First-principles data

With r²SCAN, we obtain for Al2 V5 (space group C2/m) a distance to the convex hull of 88 meV atom⁻¹, an atomization energy per atom of 4.56 eV/atom, a density of states at the Fermi level of 0.58 per eV per atom, a bare Sommerfeld coefficient of 9.52 mJ/(mol K²) and a crystal density of 5.18 g/cm^3. Calculations on Cu1 Mg3 Pt2 Y3 (space group P-62m) with r²SCAN yield a distance to the convex hull of 0.0 meV atom⁻¹, an atomization energy per atom of 4.39 eV/atom, a density of states at the Fermi level of 0.75 per eV per atom, a bare Sommerfeld coefficient of 16.02 mJ/(mol K²), a crystal density of 6.91 g/cm^3 and an energy of formation including the spin-orbit interaction of -0.738 eV/atom. With r2SCAN+rVV10, we obtain for La2GaAs (space group Cmcm) a distance to the convex hull of 24 meV atom⁻¹, an atomization energy per atom of 4.87 eV/atom, a density of states at the Fermi level of 0.53 per eV per atom, a bare Sommerfeld coefficient of 4.96 mJ/(mol K²) and a crystal density of 5.98 g/cm^3. Calculations on Zr2MnIr3 (space group R-3m) with r²SCAN yield a distance to the convex hull of 46 meV atom⁻¹, an atomization energy per atom of 6.79 eV/atom, a density of states at the Fermi level of 0.82 per eV per atom, a bare Sommerfeld coefficient of 11.64 mJ/(mol K²), a crystal density of 13.66 g/cm^3 and an energy of formation including the spin-orbit interaction of -0.807 eV/atom.